{"formula": "1T-NbTe2", "sg": "P-3m1", "xc": "optB86b-vdW", "volume of the conventional unit cell [Å³]": 79.57, "number of formula units Z": 1, "volume per atom [Å³]": 26.52}
{"formula": "InGa3Sb4", "sg": "P-43m", "xc": "r2SCAN+rVV10", "cell volume V [Å³]": 239.6, "number of formula units Z": 1, "volume per atom [Å³]": 29.95}
{"formula": "MgCd₃S₂Se₂", "sg": "P3m1", "xc": "DFT (r2SCAN)", "cell volume [Å³]": 211.7, "number of formula units Z": 1}
{"formula": "Ga₂MgCa₈", "sg": "Immm", "xc": "DFT (r2SCAN)", "unit cell volume [Å³]": 713.2, "number of atoms in the cell": 22}